Calculated properties

* PdNpBr6 (space group C2/m): r2SCAN+rVV10 theoretical band-gap energy 1.1 eV